Calculated properties

SrSiN2 (P21/c), interstitial Sr, in the growth that favours it most by r2SCAN with HSE06 band edges (remark: further charges may be stable) → midgap formation energy 4.84 eV